First-principles data

HSE06 run on AsCa2O12W2Y in I4_1/a finished: net magnetic moment = 0.0 μB/atom
PBEsol run on K2CuAuI6 in I4/mmm finished: formation energy = -0.8 eV/atom
r²SCAN run on AlBa2Si in R3m finished: calculated band gap = 0.0 eV
r²SCAN+rVV10 run on pyrite-type CdSe2 in Pa-3 finished: volume = 24 Å³/atom
r²SCAN+rVV10 run on BaAu2SiTe4 in I222 finished: shear modulus = 9.8 GPa, Young's modulus = 26.2 GPa, Poisson ratio = 0.35, density = 6.85 g/cm³, hydrostatic bulk modulus = 26.3 GPa, universal anisotropy index = 2.5
r²SCAN+rVV10 run on Ti-In-Al compound Ti5In2Al in I4/mcm finished: formation energy = -0.3 eV/atom
r²SCAN run on yttrium nickel silicide (Y3Ni6Si2) in Im-3m finished: mean Bader charge (Y) = 1.52 e, mean Bader charge (Ni) = -0.56 e, mean Bader charge (Si) = -0.49 e
SG4 run on Ti-Ir compound TiIr2 in Cmmm finished: formation energy = -0.8 eV/atom
r²SCAN run on nickel rhodium telluride (NiRh2Te2) in Ibam finished: electrons per atom (filled shells, Te 5p) = 4.0, band centre from the Fermi level (filled shells, Te 5p) = -4.94 eV
r²SCAN+U run on thallium cerium nickel fluoride (TlCeNiF6) in P-31c finished: sizes of spin moments (with spin-orbit coupling, Ce) = 0.93 μB, sizes of spin moments (with spin-orbit coupling, Ni) = 1.75 μB, net spin moment (with spin-orbit coupling) = 2.99 μB per formula unit
r²SCAN+rVV10 run on hafnium gallium antimonide (HfGaSb) in Fdd2, (100)-oriented surface finished: surface energy = 1.5 J/m2
r²SCAN+D3(BJ) run on (100) AsO5Ta surface in P4/n, 10.0 Å thick film finished: surface energy = 1.5 J/m2
HSE06 run on AgAu3Hg4S4 in P-1, -1.5% biaxial strain in the (100) plane finished: calculated band gap = 2.0 eV
r²SCAN with HSE06 band edges run on La4SiO8 in Pnma, interstitial La (remark: further charges may be stable) finished: zero phonon line (hole capture at charge +2) = 3.91 eV, relaxation energy (hole capture at charge +2) = 0.70 eV, emission peak if radiative (hole capture at charge +2) = 3.21 eV, emission width at 300 K (hole capture at charge +2) = 0.52 eV
r²SCAN+rVV10 run on C14H12BrClN2O4 in P2_1 finished: electron mass (along b) = 4.5 m_e
r²SCAN run on monoclinic double perovskite NbO6SmSr2, T/K = 300 finished: median free path (heat carriers) = 16 nm, median speed (heat carriers) = 2.7 km/s, median lifetime (heat carriers) = 5.1 ps